{"formula": "Ag(BF4)F", "sg": "P4/n, tetragonal", "xc": "DFT-r2SCAN", "magnetic moment [μB/atom]": 0.00}